Compound, Symmetry, Method, Result
ordered Zr₀.₂₅Ti₀.₇₅Zn₂, "P3m1, #156", DFT (r2SCAN), energy above the convex hull 4 meV atom⁻¹; E_coh per atom 2.94 eV atom⁻¹; N(EF) 0.49 per eV per atom; band value of the electronic specific heat coefficient 3.48 mJ/(mol K²); density 6.88 g/cm^3
ordered Sc₂AgIn₀.₅Ga₀.₅, "R3̄m, #166", DFT (r2SCAN), energy above the convex hull 7 meV atom⁻¹; E_coh per atom 3.85 eV atom⁻¹; N(EF) 0.59 per eV per atom; band value of the electronic specific heat coefficient 5.56 mJ/(mol K²); density 5.93 g/cm^3
Mg2Rh3Ge, Cmmm, DFT (r2SCAN), energy above the convex hull 8 meV atom⁻¹; E_coh per atom 4.59 eV atom⁻¹; N(EF) 0.22 per eV per atom; band value of the electronic specific heat coefficient 3.06 mJ/(mol K²); density 8.37 g/cm^3
Sc4GaGeC2, P-6m2, DFT (r2SCAN), energy above the convex hull 53 meV atom⁻¹; E_coh per atom 5.45 eV atom⁻¹; N(EF) 0.23 per eV per atom; band value of the electronic specific heat coefficient 4.32 mJ/(mol K²); density 4.24 g/cm^3
Mg₃Cu₂Ga₃, "Cmcm, #63", DFT (r2SCAN), energy above the convex hull 45 meV atom⁻¹; E_coh per atom 2.85 eV atom⁻¹; N(EF) 0.31 per eV per atom; band value of the electronic specific heat coefficient 5.84 mJ/(mol K²); density 5.01 g/cm^3
NiIrGe2, P21/m, DFT (r2SCAN), energy above the convex hull 15 meV atom⁻¹; E_coh per atom 5.21 eV atom⁻¹; N(EF) 0.21 per eV per atom; band value of the electronic specific heat coefficient 1.96 mJ/(mol K²); density 11.23 g/cm^3; formation energy with SOC -0.313 eV atom⁻¹
Y2AgGe, P21/m, DFT (r2SCAN), energy above the convex hull 64 meV atom⁻¹; E_coh per atom 4.41 eV atom⁻¹; N(EF) 0.55 per eV per atom; band value of the electronic specific heat coefficient 5.16 mJ/(mol K²); density 6.20 g/cm^3
Hg2CrF2, P4/mbm, r2SCAN+rVV10, energy above the convex hull 177 meV atom⁻¹; E_coh per atom 2.89 eV atom⁻¹; N(EF) 0.11 per eV per atom; band value of the electronic specific heat coefficient 1.30 mJ/(mol K²); density 8.96 g/cm^3; formation energy with SOC -1.502 eV atom⁻¹
ReFeP, "Pnma, #62", DFT (r2SCAN), energy above the convex hull 51 meV atom⁻¹; E_coh per atom 5.46 eV atom⁻¹; N(EF) 0.26 per eV per atom; band value of the electronic specific heat coefficient 1.86 mJ/(mol K²); density 13.01 g/cm^3; formation energy with SOC -0.239 eV atom⁻¹
ordered Mg₂In₂.₅Ga₀.₅, "P4/mmm, #123", DFT (r2SCAN), energy above the convex hull 42 meV atom⁻¹; E_coh per atom 2.25 eV atom⁻¹; N(EF) 0.37 per eV per atom; band value of the electronic specific heat coefficient 4.40 mJ/(mol K²); density 5.46 g/cm^3
Ba2MgAg3In4, P-4m2, DFT (r2SCAN), energy above the convex hull 87 meV atom⁻¹; E_coh per atom 2.76 eV atom⁻¹; N(EF) 0.61 per eV per atom; band value of the electronic specific heat coefficient 14.4 mJ/(mol K²); density 6.53 g/cm^3
Zr₄SnN₂S, "P6̄m2, #187", DFT (r2SCAN), energy above the convex hull 85 meV atom⁻¹; E_coh per atom 6.34 eV atom⁻¹; N(EF) 0.50 per eV per atom; band value of the electronic specific heat coefficient 9.52 mJ/(mol K²); density 6.97 g/cm^3; formation energy with SOC -1.518 eV atom⁻¹